| Formula | Space group | Theory | Result | experimental value |
|---|---|---|---|---|
| Mg₃SiO₄F₂ norbergite | - | r2SCAN meta-GGA | isochoric heat capacity (50 K) 11 J/(mol K); isochoric heat capacity (100 K) 54 J/(mol K); isochoric heat capacity (200 K) 134 J/(mol K); isochoric heat capacity (298 K) 177 J/(mol K); isochoric heat capacity (600 K) 225 J/(mol K); isochoric heat capacity (1000 K) 240 J/(mol K) | - |
| CrB-type NbB | Cmcm | r²SCAN with the coupling to phonons | Sommerfeld coefficient γ in r2SCAN 1.35 mJ/(mol K²) | Sommerfeld coefficient 1.55 mJ/(mol K²) |
| trigonal BaCaAu₂In₂ | P3̄m1, No. 164 | r2SCAN meta-GGA | energy above hull 24 meV/atom; cohesive energy 3.35 eV/atom; states at Fermi level 0.79 per eV per atom; unenhanced Sommerfeld coefficient 11.22 mJ/(mol K²); density 8.05 g/cm³; formation energy with spin-orbit coupling -0.741 eV/atom | - |
| tetragonal Ni₃Be₂Zn | P4/mmm, No. 123 | r²SCAN, harmonic | ratio of the lowest phonon gap's upper edge to its lower (1 if there is no gap) by r2SCAN 1.77; zero-point energy by r2SCAN 55.0 meV per atom; vibrational entropy at 298 K by r2SCAN 130.2 J/(mol K) | - |
| LaTeF | P63/mmc | r2SCAN meta-GGA | isochoric heat capacity (50 K) 27.9 J/(mol K); isochoric heat capacity (100 K) 51.6 J/(mol K); isochoric heat capacity (200 K) 66.9 J/(mol K); isochoric heat capacity (298 K) 71.1 J/(mol K); isochoric heat capacity (600 K) 73.8 J/(mol K); isochoric heat capacity (1000 K) 74.4 J/(mol K) | - |
| tetragonal NiPd₂ | P4/mmm, No. 123 | PBEsol+DMFT at 600 K with a fixed double counting | magnetic ions' share of the states at the poorer edge of the gap by DMFT, taken as 0 if there is no gap or a wide band sets it 0.00 %; electronic heat capacity coefficient by DMFT 33.3 mJ/(mol K²) | - |
| tetragonal Y₄MgSe₅ | I4/m, No. 87 | r2SCAN meta-GGA | energy above hull 83 meV/atom; cohesive energy 4.95 eV/atom; states at Fermi level 0.40 per eV per atom; unenhanced Sommerfeld coefficient 9.5 mJ/(mol K²); density 5.51 g/cm³ | - |
| NaPu4Br10 | I4/m | r²SCAN+U | energy above hull 0.0 meV/atom; states at Fermi level 0.88 per eV per atom; unenhanced Sommerfeld coefficient 31.0 mJ/(mol K²); density 6.21 g/cm³; states at Fermi level with spin-orbit coupling 0.94 per eV per atom | - |